First-principles data

Calculations on Sr2RhIr [Amm2] with DFT-r2SCAN yield a formation energy relative to the convex hull of 28 meV atom⁻¹, a cohesion energy of 4.31 eV atom⁻¹, a density of states at the Fermi energy of 0.48 per eV per atom, a Sommerfeld parameter γ from the bare DOS at E_F of 4.52 mJ/(mol K²), a crystal density of 7.05 g cm⁻³ and a formation energy per atom including spin-orbit coupling of -0.264 eV atom⁻¹.
With DFT-r2SCAN, we obtain for PtAu5 [C2/m] a formation energy relative to the convex hull of 11 meV atom⁻¹, a cohesion energy of 3.79 eV atom⁻¹, a density of states at the Fermi energy of 0.31 per eV per atom, a Sommerfeld parameter γ from the bare DOS at E_F of 4.38 mJ/(mol K²), a crystal density of 19.09 g cm⁻³ and a formation energy per atom including spin-orbit coupling of 0.009 eV atom⁻¹.
With DFT-r2SCAN, we obtain for Al3CuPt4Y2 [P-4m2, no. 115] a formation energy relative to the convex hull of 53 meV atom⁻¹, a cohesion energy of 5.64 eV atom⁻¹, a density of states at the Fermi energy of 0.42 per eV per atom, a Sommerfeld parameter γ from the bare DOS at E_F of 9.9 mJ/(mol K²), a crystal density of 10.22 g cm⁻³ and a formation energy per atom including spin-orbit coupling of -1.064 eV atom⁻¹.
Calculations on Mg14YSb [Amm2, no. 38] with DFT-r2SCAN yield a formation energy relative to the convex hull of 102 meV atom⁻¹, a cohesion energy of 1.99 eV atom⁻¹, a density of states at the Fermi energy of 0.39 per eV per atom, a Sommerfeld parameter γ from the bare DOS at E_F of 14.7 mJ/(mol K²), a crystal density of 2.46 g cm⁻³ and a formation energy per atom including spin-orbit coupling of -0.073 eV atom⁻¹.